r2SCAN gives Na5PoO6 (C2/m) a unit cell volume (Z = 2) of 310.1 Å³.
PET-OMAD-S (machine-learned potential) predicts that ZrTiN2 (R-3m) has a unit cell volume (hexagonal axes) of 252.9 Å³ and a number of formula units Z of 6.
LDA predicts that Ni (nickel) (Fm-3m) has a unit cell volume (4 atoms) of 39.98 Å³.
rev-vdW-DF2 gives BaSr3H4N4 (Imm2) a unit cell volume (24 atoms) of 386.2 Å³.
r2SCAN predicts that LaMo2Si2B (P4/mmm) has a unit cell volume (6 atoms) of 102.1 Å³.
r2SCAN gives La2NBi (P4/nmm) a unit cell volume (Z = 2) of 222.6 Å³ and a volume per atom of 27.83 Å³.
HSE06+D3(BJ) gives C5H6IN3O2 (P212121) a unit cell volume (68 atoms) of 829.0 Å³ and a volume per atom of 12.19 Å³.
PET-OMAD-S (machine-learned potential) predicts that wurtzite CdSe (P63mc) has a unit cell volume of 112.6 Å³ and a number of formula units Z of 2.
PET-MAD-S 1.6 (machine-learned potential) predicts that BaSb (P63/mmc) has a unit cell volume (Z = 2) of 173.8 Å³ and a volume per atom of 43.45 Å³.
r2SCAN+D4 gives P2O2F4 (P21/m) a unit cell volume (Z = 2) of 242.2 Å³.
r2SCAN gives CoNi2Cd3 (P4/mmm) a unit cell volume (Z = 1) of 87.28 Å³ and a volume per atom of 14.55 Å³.
r2SCAN+D3(BJ) gives Bi8Te9S3 (Pm) a unit cell volume of 668.5 Å³, a number of formula units Z of 1 and a volume per atom of 33.42 Å³.
r2SCAN+D4 predicts that Nb2Te4O13 (P21/c) has a unit cell volume (Z = 4) of 1173 Å³.
r2SCAN gives K2Cr2NpS6 (C2/m) a unit cell volume of 524.7 Å³ and a number of formula units Z of 2.
PBEsol gives LaAlO3 (lanthanum aluminate) (Imma) a unit cell volume of 215.8 Å³ and a number of formula units Z of 4.
PBEsol gives Sc6Ru3Pt2 (Immm) a unit cell volume of 385.5 Å³ and a number of formula units Z of 2.
r2SCAN predicts that MgTi2MnRh2Al2 (P-4m2) has a unit cell volume of 118.4 Å³ and a number of atoms in the cell of 8.
GFN1-xTB (tight binding) gives InGaAlP3 (Cm) a unit cell volume of 276.9 Å³ and a number of atoms in the cell of 12.
r2SCAN+rVV10 predicts that Sb3Se4 (R-3m) has a unit cell volume (hexagonal axes, 21 atoms) of 568.1 Å³ and a volume per atom of 27.05 Å³.
r2SCAN+SOC predicts that Lu2PBi (P4/nmm) has a unit cell volume of 227.8 Å³ and a number of atoms in the cell of 8.
SevenNet-0 (machine-learned potential) predicts that Cu4AlSi (P-6m2) has a unit cell volume (Z = 1) of 75.09 Å³ and a volume per atom of 12.52 Å³.
LDA gives IrSnAs (Pmn21) a unit cell volume of 112.0 Å³, a number of atoms in the cell of 6 and a volume per atom of 18.67 Å³.
SevenNet-0 (machine-learned potential) gives SrSbBr (Fmmm) a unit cell volume (24 atoms) of 831.2 Å³.
SevenNet-l3i5 (machine-learned potential) gives La4SbSe2S (Fmmm) a unit cell volume of 1881 Å³ and a number of formula units Z of 8.
SOGGA gives CsTlO2 (R3m) a unit cell volume (hexagonal axes, 12 atoms) of 214.8 Å³.
HSE06 predicts that SrO2 (strontium peroxide) (Immm) has a unit cell volume of 91.91 Å³, a number of atoms in the cell of 6 and a volume per atom of 15.32 Å³.
MACE-MPA-0 (machine-learned potential) gives FeCo4Zn2Sn (P4/mmm) a unit cell volume (8 atoms) of 101.3 Å³.
PBE predicts that In3W (Fm-3m) has a unit cell volume of 347.9 Å³, a number of atoms in the cell of 16 and a volume per atom of 21.74 Å³.
r2SCAN gives LiCuFeF6 (Pc) a unit cell volume of 196.7 Å³, a number of formula units Z of 2 and a volume per atom of 10.93 Å³.
SevenNet-l3i5 (machine-learned potential) predicts that LaY3Sc4Sb4 (I4mm) has a unit cell volume (24 atoms) of 641.0 Å³.
r2SCAN+SOC predicts that SrMgCu2Zn2 (P-3m1) has a unit cell volume of 116.2 Å³ and a number of formula units Z of 1.
PET-OMat-S (machine-learned potential) predicts that TmCo2Ge2 (I4/mmm) has a unit cell volume of 155.8 Å³ and a number of formula units Z of 2.